Within r²SCAN, Y₂Te₂S [R3̄m] is found to have a magnetic moment per formula unit of 0.00 μB.
NaFeO₂ [I4̄2d] was studied in HSE, where its net moment equals 0.00 μB/formula unit.
TlReO4 [I41/amd] was studied in r²SCAN, where its total magnetic moment equals 0.00 μB per formula unit.
Within r²SCAN, ScNi₃Si₂ [C2/m] (remark: the magnetic order is undecided) is found to have a net magnetic moment of 0.23 μB per formula unit.
cubic perovskite SrRuO₃ was studied in WC, where its net magnetic moment equals 1.55 μB/formula unit.
Within TASK, TiVO₄ [P2₁/m] is found to have a magnetic moment of 1.00 μB per formula unit.
TaAlCo₃Cu [R3m] was studied in SOGGA (remark: another spin order may be lower), where its net moment equals 1.50 μB/formula unit.
OsReO₆ [P4/mmm] was studied in r²SCAN (remark: the magnetic order is undecided), where its net moment equals 0.00 μB/formula unit.
Within r²SCAN, Sc₃Co₃InGe₂ [P6̄2m] (remark: the magnetic order is undecided) is found to have a net moment per formula unit of 0.00 μB.
Within r²SCAN, Pt₂B [R3m] is found to have a total magnetic moment of 0.00 μB per formula unit.
Within GGA-PBE, HfCoSi [F4̄3m] (remark: another spin order may be lower) is found to have a magnetic moment of 0.81 μB per formula unit.
CaPb₂PuO₆ [P2₁/c] was studied in r²SCAN, where its magnetic moment equals 2.0 μB per formula unit.